First-principles data

Calculations on SrAl2Ag (No. 123) with PET-OMat-S (machine-learned potential) yield a volume of the conventional unit cell (Z = 1) of 89.21 Å³.

Calculations on PbCl2-type ThS2 (Pnma) with vdW-DF3-opt2 yield a volume of the conventional unit cell of 265.7 Å³ and a number of formula units Z of 4.

Calculations on LiAu2 (No. 227) with DFT-PBEsol yield a volume of the conventional unit cell of 450.0 Å³ and a number of atoms in the cell of 24.

With r2SCAN+U, we obtain for PdF2-type CoF2 a volume of the conventional unit cell (12 atoms) of 128.9 Å³.

With SevenNet-0 (machine-learned potential), we obtain for ZrVNiSi2 (No. 119) a volume of the conventional unit cell (Z = 2) of 148.0 Å³.

Calculations on KYO2 (No. 194) with SevenNet-l3i5 (machine-learned potential) yield a volume of the conventional unit cell of 132.3 Å³, a number of formula units Z of 2 and a volume per atom of 16.54 Å³.

With optB88-vdW, we obtain for Sc2IrPd (No. 123) a volume of the conventional unit cell (Z = 1) of 69.32 Å³.

Calculations on HfZnGa2 (P4/mmm) with DFT-PBEsol yield a volume of the conventional unit cell (4 atoms) of 63.68 Å³.

Calculations on CaLaRh2Al (No. 44) with DFT (r2SCAN) yield a volume of the conventional unit cell of 214.4 Å³ and a number of atoms in the cell of 10.

With PET-OMat-S (machine-learned potential), we obtain for ErSbO4 (No. 119) a volume of the conventional unit cell of 180.5 Å³ and a number of formula units Z of 2.

With DFT-PBEsol, we obtain for Cd2ZnS2Se (Imm2) a volume of the conventional unit cell of 286.7 Å³ and a number of formula units Z of 2.

Calculations on RbKBr2 (Fm-3m) with revPBE0 yield a volume of the conventional unit cell (16 atoms) of 583.7 Å³ and a volume per atom of 36.48 Å³.

Calculations on CaMnO3 (Pnma) with DFT (LDA) (remark: not the ground state) yield a volume of the conventional unit cell (Z = 4) of 198.2 Å³ and a volume per atom of 9.910 Å³.

Calculations on TaW2Mo2 (No. 42) with PET-OMat-S (machine-learned potential) yield a volume of the conventional unit cell (20 atoms) of 327.4 Å³.

With r2SCAN+rVV10, we obtain for AlSi2O5(OH) (P-1) a volume of the conventional unit cell of 207.8 Å³ and a number of atoms in the cell of 20.

With DFT-PBEsol, we obtain for ε-Au3In a volume of the conventional unit cell of 143.2 Å³, a number of atoms in the cell of 8 and a volume per atom of 17.90 Å³.